DFT results

- hexagonal TiMo3N4 (P63mc, hexagonal): DFT-HSE06 theoretical bandgap energy 0.00 eV
- Li2Se(111) deposited on Ag5SbS4(110): r²SCAN+rVV10 with HSE06 band edges valence band lineup (Li2Se measured from Ag5SbS4) 0.600 eV, conduction band lineup (Li2Se measured from Ag5SbS4) 2.80 eV
- monoclinic Si2SeS3 (Cm, monoclinic), F dopant on a S site (F_S), 2a site at x = 0.12, y = 0, z = 0.91, growth conditions giving the lowest defect formation energy: r²SCAN+rVV10 with HSE06 band edges defect formation energy E^f for a mid-gap Fermi level 1.77 eV
- MgBi2 (I4/mmm): r²SCAN+rVV10 plasma energy 7.31 eV, root mean square (RMS) electron velocity on the Fermi surface 11.9 ×10⁵ m/s, ρλ 11.4 ×10⁻¹⁶ Ω m², minimum plasma frequency 4.34 eV, highest plasma frequency ωp in any direction 8.41 eV, electrical resistivity times electron mean free path (ρ·λ) for transport along the best axis 8.75 ×10⁻¹⁶ Ω m²
- rhombohedral BiSbTe3 (R3m, rhombohedral), temperature: 300: r²SCAN+rVV10 lattice thermal conductivity along the most conductive direction at room temperature (BTE, r2SCAN) 1.81 W/m·K, isotopically pure average lattice thermal conductivity at room temperature (r2SCAN, BTE) 1.43 W/m·K, four-phonon scattering fraction for heat-carrying modes at room temperature from the Boltzmann transport equation with r2SCAN 8.0 %, phonon mean free path at 50% cumulative lattice thermal conductivity at room temperature (BTE, r2SCAN) 20.6 nm, BTE-calculated LTC along the a axis at room temperature using r2SCAN 1.81 W/m·K, r2SCAN lattice thermal conductivity κL in the b direction at room temperature from the phonon Boltzmann equation 1.81 W/m·K [experiment: BiSbTe3 (R-3m): thermal conductivity = 0.6 W/(m K) (single crystal, in the basal plane, 298 K, lattice part, p-type)]
- monoclinic KGaH3BP2O10 (C2/c, monoclinic): DFT-r2SCAN electric field gradient Vzz at K 1.03 ×10²¹ V/m², K quadrupolar asymmetry parameter ηQ 0.05, K quadrupolar coupling magnitude 1.50 MHz, highest K NQR frequency 0.748 MHz, electric field gradient Vzz at Ga 3.08 ×10²¹ V/m², Ga quadrupolar asymmetry parameter ηQ 0.39
- MnVBr4 (P2/m): r²SCAN+U+rVV10 occupation n_3d per Mn atom 5.2, centre of gravity of the occupied Mn 3d states with respect to the top of the valence band -4.04 eV, occupation n_3d per V atom 3.7, centre of gravity of the occupied V 3d states with respect to the top of the valence band -0.84 eV, occupation n_4p per Br atom 5.5, centre of gravity of the occupied Br 4p states with respect to the top of the valence band -3.16 eV
- orthorhombic Nb3GaC (Cmcm, orthorhombic), dilute Se dopant: DFT-r2SCAN (remark: it replaces Ga) ΔH_sol at saturation 0.50 eV, solute misfit volume -1.0 Å³ per solute atom